Computed values

* alpha-Ta2C (P-3m1): r2SCAN cohesive energy 8.54 eV per atom; vs experiment: Ta2C (hexagonal): cohesive energy = 8.58 eV per atom (atomization energy from thermochemical data at 298 K)
* ordered W0.5Mo0.5Se2 (Cmm2), H_i center, in the growth limit that most favours this defect: r²SCAN+rVV10 with HSE06 band edges (remark: further charges may be stable) formation energy with Fermi level in mid gap 1.59 eV
* Au5In4Ge (P1): r2SCAN mean Bader charge (Au) -0.68 e, mean Bader charge (In) 0.74 e, mean Bader charge (Ge) 0.44 e
* Dy2B4O9 (P-1): r2SCAN electron Frohlich coupling 6.54, mean longitudinal polar phonon 70 meV
* Sn3Si11 (I-4m2): r2SCAN lowest optical phonon at the zone centre (negative if imaginary) 54.23 cm⁻¹, mean lattice thermal conductivity at 300 K 35.97 W/(m K), lattice thermal conductivity across the c axis at 300 K 46.00 W/(m K), mean lattice thermal conductivity at 300 K with a single isotope of each element 39.60 W/(m K)
* Co2AlSi(100) slab (Fm-3m), a half layer of AlSi termination above 2 Co: r2SCAN work function 4.33 eV
* YAuAl4 (Cmcm): r2SCAN electrons per atom (filled shells, Y 4d) 2.4, band centre from the Fermi level (filled shells, Y 4d) -2.63 eV, electrons per atom (filled shells, Au 5d) 9.5, band centre from the Fermi level (filled shells, Au 5d) -6.76 eV, electrons per atom (filled shells, Al 3p) 2.2, band centre from the Fermi level (filled shells, Al 3p) -3.95 eV
* K2ErYTe4 (P2/m): r²SCAN+rVV10 shifted to the HSE06 gap (remark: 4f levels left out) calculated onset above band gap 0.99 eV, onset of direct absorption at 10 per μm 2.99 eV, direct absorption at 589 nm 0.00 per μm, efficiency of an ideal solar cell 0.5 μm thick by direct absorption 3.6 %
* Sc8NiAu2 (C2/m): r2SCAN resistivity times mean free path along worst axis 88.3 ×10⁻¹⁶ Ω m², spin polarisation of current 71 %
* L12 Mn3Pt, +1.2% uniaxial strain parallel to [110]: PBEsol (remark: doubtful) lowest optical phonon at the zone centre (negative if imaginary) 135.3 cm⁻¹
* Mg5CdS6 (C2/m), mobile holes (h⁺): HSE06 + SOC Seebeck coefficient at 600 K (doping 1e+18 per cm³) 629 μV/K, Seebeck coefficient at 600 K (doping 1e+19 per cm³) 433 μV/K, Seebeck coefficient at 600 K (doping 1e+20 per cm³) 258 μV/K, Seebeck coefficient at 600 K (doping 1e+21 per cm³) 144 μV/K
* Ca4RhIn (P-1), spin-unpolarized: r2SCAN volume 29.7 Å³ per atom
* Pd2AgGa2 (P4/mbm): r2SCAN mean Bader basin volume (Pd) 17.3 Å³, mean Bader basin volume (Ag) 17.6 Å³, mean Bader basin volume (Ga) 12.4 Å³
* winstanleyite (titanium tellurite), T = 300 K: r2SCAN frequency below which heat is carried (50%) 50 cm-1, frequency below which heat is carried (90%) 323 cm-1
* Ca3Ni2Zn3 (Pnma): r2SCAN plasma frequency 2.21 eV, rms Fermi velocity 2.87 ×10⁵ m/s, resistivity times mean free path 31.4 ×10⁻¹⁶ Ω m², lowest plasma frequency 1.88 eV, highest plasma frequency 2.48 eV, resistivity times mean free path along best axis 26.9 ×10⁻¹⁶ Ω m²
* Cu2ZnOsO6 (C2/c): r²SCAN+U energy above hull 81 meV/atom, density 7.06 g/cm³, formation energy with spin-orbit coupling -1.064 eV/atom
* sodium hexafluoroiridate(IV) (P4_2/mnm): r2SCAN electron effective mass 36.00 electron masses
* NaAg2IrCl6 (R-3): r2SCAN energy above hull 22 meV/atom, cohesive energy 3.12 eV/atom, density 4.65 g/cm³, formation energy with spin-orbit coupling -0.948 eV/atom
* PmInSnBr6 (P-31c): r²SCAN+rVV10 electron density of states mass 4.8 m_e, effective density of conduction states at 300 K 2.7e+20 per cm³, distance to the next conduction band 0.00 eV, hole mass 0.79 m_e, hole density of states mass 0.76 m_e, effective density of valence states at 300 K 1.7e+19 per cm³
* C12H11ClFeO (P2_1): r²SCAN+rVV10 electron density of states mass 4.2 m_e, effective density of conduction states at 300 K 2.1e+20 per cm³, distance to the next conduction band 0.07 eV, hole density of states mass 29 m_e, effective density of valence states at 300 K 4e+21 per cm³, distance to the next valence band 0.00 eV
* BaCa2 (I4/mmm): r2SCAN magnetic moment 0.00 μB per atom
* Ti4MoCo5 (P4/mmm): r2SCAN states at the Fermi level per eV per atom of its element (Ti 3d) 0.74, states at the Fermi level per eV per atom of its element (Mo 4d) 0.81, states at the Fermi level per eV per atom of its element (Co 3d) 0.20
* alpha-magnesium bismuthide(01-11) slab (P-3m1), Bi termination above Mg, from the bulk band edges: r²SCAN+rVV10 surface ionization energy 4.65 eV
* Sr6YSc(BO3)6 (R-3): GW (G0W0@r²SCAN) calculated least direct gap 8.10 eV, quasiparticle weight at valence top 0.79, quasiparticle weight at conduction bottom 0.81, calculated band gap with spin-orbit coupling 8.05 eV, calculated least direct gap with spin-orbit coupling 8.10 eV